OsK4O4 [I4/m, No. 87] by r²SCAN => heat of formation -1.47 eV atom⁻¹
BaSn2Ge [I-42m] by HSE06 => bulk elastic modulus 38 GPa
Zn2Fe6C [P4/mmm, No. 123], (100)-oriented surface by r²SCAN => specific surface energy 1.97 J/m²
ZnPt4Y2Ge3 [P-4m2, No. 115] by r²SCAN => avg. Bader vol. (Y) 15.5 Å³, avg. Bader vol. (Pt) 23.1 Å³, avg. Bader vol. (Zn) 12.8 Å³, avg. Bader vol. (Ge) 15.4 Å³
Ti2ZrHfN4 [P2/m, No. 10] by r²SCAN => cell volume per atom 10.7 A^3/atom
WV4Ta [F-43m, No. 216] by HSE06 (remark: without LO-TO splitting) => highest-frequency Γ mode without LO–TO splitting 420 cm^-1
chalcopyrite InCuSe2 by r²SCAN => abs. cross section per particle volume (small sphere in water, 400–700 nm) 11 μm²/μm³, abs. cross section per particle volume (small sphere in water, 700–1350 nm) 2.5 μm²/μm³
Sr3SbN [P63/mmc, No. 194], absolute temperature 300 K by r2SCAN+rVV10 => cubic anharmonic force as a percentage of the harmonic force at classical thermal displacements 15, % of heat-carrying phonon scattering from 4ph processes 15, 100 × κC/(κP + κC) 5